DFT results

Formula; Space group; Functional; Remark; Result
MnZr2N3; Immm, no. 71; r²SCAN; -; unit-cell volume (Z = 2) 132.8 Å³
tantala; Pmmn, no. 59; PET-OMAD-S (machine-learned potential); doubtful; "conventional cell volume 192.8 Å³; number of formula units Z 2; volume per atom 13.77 Å³"
In6P3Sb2As; P31m, no. 157; PET-OMAD-S+D3(BJ) (machine-learned potential); -; "unit cell volume 333.6 Å³; number of formula units Z 1"
Th3Pd5-type Y3Si5; -; r²SCAN; -; "unit cell volume (8 atoms) 158.8 Å³; volume per atom 19.85 Å³"
BiAsO4; I41/a; r²SCAN; -; "volume of the unit cell (24 atoms) 303.9 Å³; volume per atom 12.66 Å³"
Li2Si2S5; I-4, no. 82; r²SCAN; -; "unit cell volume 1142 Å³; number of atoms in the cell 36"
RbIn2TlSe4; P-6m2, no. 187; MS2; -; "volume of the conventional unit cell 220.0 Å³; number of atoms in the cell 8; volume per atom 27.50 Å³"
2H-silicon carbide; -; GFN1-xTB (tight binding); -; unit-cell volume (4 atoms) 45.27 Å³
Zr9Pb2C8; R-3m; r²SCAN; -; "cell volume (hexagonal axes) 859.6 Å³; number of formula units Z 3; volume per atom 15.08 Å³"
romarchite (tin monoxide); -; r²SCAN+D3(BJ); -; "volume of the unit cell (4 atoms) 68.86 Å³; volume per atom 17.21 Å³"
ZrTaVIr3Sn2Bi; Cm, no. 8; r²SCAN; -; "volume of the conventional unit cell (Z = 2) 363.8 Å³; volume per atom 20.21 Å³"
Y4SnWS2; P2/m; PET-OMAD-S (machine-learned potential); -; unit cell volume (Z = 1) 180.9 Å³
Ba4SiGe3N8; P-4, no. 81; GGA-PBEsol; -; "unit cell volume 242.7 Å³; number of formula units Z 1"
Na7Fe3O8; C2, no. 5; r²SCAN; -; conventional cell volume (36 atoms) 483.8 Å³
wurtzite InP; P63mc; GGA-PBE; -; cell volume (Z = 2) 105.7 Å³
LuTi2Ga4; I4/mmm, no. 139; GGA-PBEsol; -; cell volume (Z = 2) 235.1 Å³